Simulation summary

Compound & Space group & Method & Result \\
\hline
C$_{12}$H$_{11}$BrN$_2$O & No. 2 & r2SCAN+rVV10 & volume of the unit cell (Z = 2) 540.0 Å³; volume per atom 10.00 Å³ \\
ZrSnO4 & Cmmm & DFT (LDA) & volume of the unit cell (12 atoms) 145.8 Å³ \\